With r2SCAN, we obtain for VFe2Ni9 in P4/mmm a minimum Fe–Ni interatomic distance of 2.47 Å, a Ni–Ni nearest-neighbor distance of 2.48 Å and a minimum V–Ni interatomic distance of 2.48 Å.